ThCu2P2 (space group P-3m1), temperature: 300 | Boltzmann equation in PET-MAD, on a structure that the potential relaxed and DFT didn't | share of the lattice thermal conductivity that is tunnelling between modes at 300 K by the Boltzmann equation in a learned potential 2.00 % | share of the heat-carrying phonons' scattering that is by four-phonon collisions at 300 K by the Boltzmann equation in a learned potential 21.0 % | free path beyond which half of the heat is carried at 300 K by the Boltzmann equation in a learned potential 19.9 nm | lattice thermal conductivity along a at 300 K by the Boltzmann equation in a learned potential 6.65 W/(m K) | lattice thermal conductivity along b at 300 K by the Boltzmann equation in a learned potential 6.65 W/(m K) | lattice thermal conductivity along c at 300 K by the Boltzmann equation in a learned potential 1.62 W/(m K)
monoclinic Ga2Se5 (space group C2, #5), temperature: 300 | Boltzmann equation in PET-MAD, on a structure that the potential relaxed and DFT didn't | share of the lattice thermal conductivity that is tunnelling between modes at 300 K by the Boltzmann equation in a learned potential 2.02 % | share of the heat-carrying phonons' scattering that is by four-phonon collisions at 300 K by the Boltzmann equation in a learned potential 8.3 % | free path beyond which half of the heat is carried at 300 K by the Boltzmann equation in a learned potential 24.5 nm | lattice thermal conductivity along a at 300 K by the Boltzmann equation in a learned potential 0.38 W/(m K) | lattice thermal conductivity along b at 300 K by the Boltzmann equation in a learned potential 7.48 W/(m K) | lattice thermal conductivity along c at 300 K by the Boltzmann equation in a learned potential 1.19 W/(m K)
cubic La2Sn2O7 (space group Fd-3m, #227), temperature: 300 | Boltzmann equation in PET-MAD, on a structure that the potential relaxed and DFT didn't | share of the lattice thermal conductivity that is tunnelling between modes at 300 K by the Boltzmann equation in a learned potential 7.42 % | share of the heat-carrying phonons' scattering that is by four-phonon collisions at 300 K by the Boltzmann equation in a learned potential 6.1 % | free path beyond which half of the heat is carried at 300 K by the Boltzmann equation in a learned potential 64.3 nm | lattice thermal conductivity along a at 300 K by the Boltzmann equation in a learned potential 6.20 W/(m K) | lattice thermal conductivity along b at 300 K by the Boltzmann equation in a learned potential 6.20 W/(m K) | lattice thermal conductivity along c at 300 K by the Boltzmann equation in a learned potential 6.20 W/(m K)
orthorhombic TlCdAsSe3 (space group Pmn2_1, #31), temperature: 300 | Boltzmann equation in PET-MAD, on a structure that the potential relaxed and DFT didn't | share of the lattice thermal conductivity that is tunnelling between modes at 300 K by the Boltzmann equation in a learned potential 48.77 % | share of the heat-carrying phonons' scattering that is by four-phonon collisions at 300 K by the Boltzmann equation in a learned potential 18.4 % | free path beyond which half of the heat is carried at 300 K by the Boltzmann equation in a learned potential 8.1 nm | lattice thermal conductivity along a at 300 K by the Boltzmann equation in a learned potential 0.29 W/(m K) | lattice thermal conductivity along b at 300 K by the Boltzmann equation in a learned potential 0.22 W/(m K) | lattice thermal conductivity along c at 300 K by the Boltzmann equation in a learned potential 0.29 W/(m K)